At the r2SCAN+U level, CoFeO₄V (Imma) shows a heat of formation of -1.90 eV per atom.

According to r2SCAN, Li₂LuPd₂ (I4/mmm) has a heat of formation of -0.53 eV per atom.